Simulation summary

PET-OMat-S (machine-learned potential) predicts that TaBiScKO6 (P4mm) has a volume of the unit cell of 161.2 Å³ and a number of formula units Z of 1.